DFT results

According to PET-OMat-S (machine-learned potential), In2B (indium boride) in Pnnm, #58 has a cell volume V (6 atoms) of 117.0 Å³.

According to DFT (PBEsol), Hf2ZrNi4Sb4 in I-42m has a conventional cell volume of 429.2 Å³ and a number of atoms in the cell of 22.

At the hybrid DFT (HSE06) level, LaZrSbO6 in P312 shows a unit cell volume of 130.0 Å³ and a number of atoms in the cell of 9.

According to DFT (r2SCAN), the W-Ta compound W5Ta4 in I4/mmm, #139 has a unit cell volume (Z = 2) of 301.5 Å³.

At the DFT (r2SCAN) level, IO5TaW in Cm, #8 shows a unit cell volume of 269.4 Å³ and a number of formula units Z of 2.

According to DFT (r2SCAN), AlCl3 (aluminum chloride) in C2/m, #12 has a unit-cell volume (16 atoms) of 373.9 Å³.

At the r2SCAN+rVV10 level, Ge3Se4 in Pm, #6 shows a volume of the unit cell (7 atoms) of 173.2 Å³.

According to PBE+SOC, H6LiMg2NaPd2 in P-3m1, #164 has a conventional cell volume of 140.6 Å³ and a number of atoms in the cell of 12.